Simulation summary

1. ordered Mg0.5Hg0.5S (P-4m2, tetragonal): r²SCAN rms displacement at 298 K (Mg, c) 0.135 Å, rms displacement at 298 K (Mg, perpendicular to c) 0.127 Å, rms displacement at 298 K (Hg, c) 0.174 Å, rms displacement at 298 K (Hg, perpendicular to c) 0.168 Å, rms displacement at 298 K (S, c) 0.129 Å, rms displacement at 298 K (S, perpendicular to c) 0.126 Å
2. WFeB (Pnma): r²SCAN rms displacement at 298 K (B, a) 0.067 Å, rms displacement at 298 K (B, b) 0.062 Å, rms displacement at 298 K (B, c) 0.069 Å
3. CH5B9Br5Cs (P4/nmm, tetragonal): r²SCAN+rVV10 rms displacement at 298 K (Cs, c) 0.194 Å, rms displacement at 298 K (Cs, perpendicular to c) 0.221 Å, rms displacement at 298 K (B, c) 0.154 Å, rms displacement at 298 K (B, perpendicular to c) 0.155 Å, rms displacement at 298 K (C, c) 0.140 Å, rms displacement at 298 K (C, perpendicular to c) 0.184 Å
4. NbCoLaCaO6 (Pc, monoclinic): r²SCAN+U rms displacement at 298 K (Ca, a) 0.086 Å, rms displacement at 298 K (Ca, b) 0.084 Å, rms displacement at 298 K (Ca, c) 0.092 Å, rms displacement at 298 K (La, a) 0.079 Å, rms displacement at 298 K (La, b) 0.078 Å, rms displacement at 298 K (La, c) 0.076 Å
5. TaFeNi2O6 (R3, rhombohedral): r²SCAN+U rms displacement at 298 K (Ni, c) 0.068 Å, rms displacement at 298 K (Ni, perpendicular to c) 0.064 Å, rms displacement at 298 K (Fe, c) 0.066 Å, rms displacement at 298 K (Fe, perpendicular to c) 0.063 Å, rms displacement at 298 K (Ta, c) 0.056 Å, rms displacement at 298 K (Ta, perpendicular to c) 0.056 Å
6. CoZnMg14O16 (P4/mmm, tetragonal): r²SCAN+U rms displacement at 298 K (O, c) 0.064 Å, rms displacement at 298 K (O, perpendicular to c) 0.064 Å
7. NH4B3O5 (C2/c, monoclinic): r²SCAN rms displacement at 298 K (N, a) 0.119 Å, rms displacement at 298 K (N, b) 0.112 Å, rms displacement at 298 K (N, c) 0.110 Å, rms displacement at 298 K (H, a) 0.194 Å, rms displacement at 298 K (H, b) 0.181 Å, rms displacement at 298 K (H, c) 0.175 Å
8. manganese(III) arsenate (P21/c, monoclinic): r²SCAN+U rms displacement at 298 K (O, a) 0.092 Å, rms displacement at 298 K (O, b) 0.093 Å, rms displacement at 298 K (O, c) 0.088 Å